DFT results

With PET-OMAD-S (machine-learned potential), we obtain for MgO8Zn7 (P3m1) a volume of the unit cell of 189.2 Å³ and a number of formula units Z of 1.
Calculations on Co5Ta5TiW (Cm) with EAM (force field) (remark: not the ground state) yield a volume of the unit cell of 355.1 Å³ and a number of atoms in the cell of 24.
With r²SCAN, we obtain for In6STe2 (C2/m) a volume of the unit cell of 530.9 Å³ and a number of formula units Z of 2.
With r2SCAN+SOC, we obtain for BaGe2Rh2 (I4/mmm) a volume of the unit cell of 213.7 Å³ and a number of formula units Z of 2.
Calculations on Ge3Te4 (R-3m) with optB88-vdW yield a volume of the unit cell (hexagonal axes, 21 atoms) of 594.7 Å³.
With HSE06+D3(BJ), we obtain for O2Pt3S4 (R3) a volume of the unit cell (hexagonal axes, 27 atoms) of 408.0 Å³.
With GGA-PBEsol, we obtain for C2SiW (P3m1) a volume of the unit cell of 183.2 Å³, a number of atoms in the cell of 16 and a volume per atom of 11.45 Å³.
Calculations on C3Ge7Si6 (R3m) with r²SCAN yield a volume of the unit cell (hexagonal axes) of 838.2 Å³, a number of atoms in the cell of 48 and a volume per atom of 17.46 Å³.
Calculations on Ba6Sr2Pd (Fm-3m) with r2SCAN+rVV10 yield a volume of the unit cell of 2054 Å³, a number of formula units Z of 4 and a volume per atom of 57.05 Å³.
With DFT-LDA, we obtain for AlSnV4 (Cmmm) a volume of the unit cell (Z = 2) of 170.4 Å³.
Calculations on PuFe3B2 (P6/mmm) with MS-PBEl (remark: doubtful) yield a volume of the unit cell (6 atoms) of 63.45 Å³.
Calculations on C10H12CuN2O8S2 (P21/c) with r2SCAN+rVV10 yield a volume of the unit cell (Z = 2) of 679.0 Å³.
With SevenNet-l3i5 (machine-learned potential), we obtain for LuYZrTa (Pmm2) a volume of the unit cell (4 atoms) of 99.25 Å³.
With DFT-LDA, we obtain for MnNiP (Pnma) a volume of the unit cell (Z = 4) of 127.4 Å³.
With PET-OMAD-S (machine-learned potential), we obtain for Al2B3N4Sb (Imm2) a volume of the unit cell of 210.3 Å³ and a number of formula units Z of 2.
With r2SCAN+rVV10, we obtain for AgGaP2Se6 (P-31c) a volume of the unit cell of 471.2 Å³ and a number of atoms in the cell of 20.
With r²SCAN, we obtain for CoRe2Sn3 (Cmmm) a volume of the unit cell (12 atoms) of 230.4 Å³.
With HSE, we obtain for AuGeRhS4 (Imma) a volume of the unit cell (28 atoms) of 514.0 Å³.
With r²SCAN, we obtain for AsMgPSn (R3m) a volume of the unit cell (hexagonal axes) of 317.5 Å³, a number of atoms in the cell of 12 and a volume per atom of 26.46 Å³.
Calculations on cotunnite (PbCl2) (Pnma) with MACE-MPA-0 (a learned potential that was trained on PBE), at its own relaxed structure and not DFT's yield a volume of the unit cell of 335.2 Å³ and a number of atoms in the cell of 12.
With HSE, we obtain for KNaLi2Se2 (P4mm) a volume of the unit cell of 135.1 Å³ and a number of formula units Z of 1.
Calculations on CoCsH3K (P-1) with r²SCAN yield a volume of the unit cell (Z = 8) of 1314 Å³ and a volume per atom of 27.38 Å³.
Calculations on NbP5Sc4 (Immm) with SevenNet-l3i5 (machine-learned potential) yield a volume of the unit cell of 361.7 Å³, a number of formula units Z of 2 and a volume per atom of 18.08 Å³.
Calculations on AlBr3Cl2SeTeY2 (C2/c) with r²SCAN yield a volume of the unit cell (80 atoms) of 2734 Å³ and a volume per atom of 34.17 Å³.